compound, symmetry, system, functional, remark, result
cubic BaSnO3, Pm-3m, -, HSE06, -, "HSE06 Fermi surface complexity factor for electrons 1; HSE06 electron effective mass along the lightest direction 0.21 m₀; me* (HSE06, heaviest direction) 0.21 m₀; assured electron complexity factor (HSE06) 1; assured m*_DOS,e (HSE06) 0.21 m₀; smallest HSE06 direct gap between the first and second conduction bands near the band edge (up to 5 eV) 3.92 eV"
intermetallic TbAuSn, P63mc, valence-band holes, r²SCAN + spin-orbit coupling, "The undoped crystal's own electrons and holes change the coefficient by 10 μV/K or more up to 10²⁰ per cm³ at 300 K, up to 10²⁰ at 600 K and up to 10²⁰ at 900 K, and the second set's often at heavier doping and lower temperature too. Those values, of which some even have their sign reversed, hang on the overlap, and on giving electrons and holes the same relaxation time. r2SCAN can close a real gap. In the DFT code and without spin-orbit coupling, HSE06 gives these bands no gap", "S (300 K, doping 1e+18 cm⁻³) -17 μV K⁻¹; S (300 K, doping 1e+19 cm⁻³) -16 μV K⁻¹; S (300 K, doping 1e+20 cm⁻³) -12 μV K⁻¹; S (300 K, doping 1e+21 cm⁻³) 2 μV K⁻¹"
RhPt3, Pm-3m, +2.4% biaxial strain in the (001) plane, LAK, -, N(E) within ~0.2 eV of EF 1.844 states/eV per atom; mean magnitude of the group velocity on the Fermi surface 3.219 10⁵ m/s; energy relative to the unstrained structure 11.14 meV/atom; average in-plane stress (σxx + σyy)/2 (tensile > 0) 4.439 GPa
NpPo, R-3m, -, r²SCAN+rVV10, "Three compounds that might be among its lowest competing phases, Np5Po3 (structure by analogy, space group P6_3/mcm, with 16 atoms in its primitive cell), Np3Po4 (structure by analogy, space group I-43d, with 14 atoms in its primitive cell) and Np2Po3 (structure by analogy, space group I-42d, with 40 atoms in its primitive cell), went uncalculated, so the energy above the hull may be too low", E_above_hull 11 meV/atom
baddeleyite (zirconia), -, nearest-neighbor Mg_Zr–F_i pair, r²SCAN, Mg_Zr–F_i can rearrange into a lower defect; F_i can rearrange into a lower defect, association energy (> 0 is attractive) for Mg_Zr′′ + F_i′ -> (Mg_Zr-F_i)′′′ 0.00 eV
Pt2S3Se3Zr, P3m1, "Cl_Se center (site 2 of 3), sublattice concentration 1/12", r²SCAN+D3(BJ), -, unit-cell parameter a 3.653 Å; cell parameter along the c axis 16.62 Å; mean dopant-site bond length (CN = 3) 2.540 Å; change in average atomic volume -0.026 %
N2O3Zr3, Cmcm, "Cl_O center, 8f site at (0, 0.04, 0.12)", r²SCAN with HSE06 band edges, -, number of unpaired electrons (q = +1) 0.00; number of unpaired electrons (q = 0) 1; number of unpaired electrons (q = -1) 0.00
CoNi7Si2, I4/mmm, -, MACE-MPA-0 (machine-learned potential), not the ground state, bulk modulus B0 176 GPa
"melt-quenched amorphous Mg–Si–O–N (22.2 at.% Mg, 22.2 at.% Si, 33.3 at.% O and 22.2 at.% N)", -, -, r²SCAN+rVV10, a learned potential made the glass; this method failed its lab check; its conductivities tend to be low, "thermal conductivity (Allen-Feldman, 600 K) 1.47 W/(m K)"
Pb4SSe2Te, R3m, R3m order with 30% unlike pairs, GAM, doubtful: it includes the strain energy of another functional's geometry, E_f -0.36 eV/atom
rubidium neptunium vanadium oxide RbNpV2O8, C2/m, -, HSE06, -, calculated electronic band gap 2.82 eV
lithium monophosphide, P21/c, valence-band holes, r²SCAN + spin-orbit coupling, "The undoped crystal's own electrons and holes change the coefficient by 10 μV/K or more up to 10¹⁸ per cm³ at 900 K, and the second set's often at heavier doping and lower temperature too. Those values hang on the gap, and on giving electrons and holes the same relaxation time. r2SCAN usually makes a gap too narrow. HSE06 gives these bands a gap of 1.49 eV", "S (300 K, doping 1e+18 cm⁻³) 547 μV K⁻¹; S (300 K, doping 1e+19 cm⁻³) 350 μV K⁻¹; S (300 K, doping 1e+20 cm⁻³) 168 μV K⁻¹; S (300 K, doping 1e+21 cm⁻³) 54 μV K⁻¹"